LuBiCl6 [P2_1/m] / r2SCAN+D4 / cell volume 397.6 Å³ / number of formula units Z 2